Calculated properties

Calculations on MnFeGa (space group P6₃/mmc, No. 194) with r²SCAN yield a net magnetic moment of 5.99 μB per formula unit.
With LDA (VWN), we obtain for CrSnTe3 (space group R-3) a net magnetic moment of 3.00 μB per formula unit.
Calculations on KCaO₆(O₂) (space group I-4c2, No. 120) with r²SCAN yield a net magnetic moment of 1.0 μB per formula unit.
Calculations on calcium cyanamide (space group R-3m, No. 166) with r²SCANh yield a net magnetic moment of 0.00 μB per formula unit.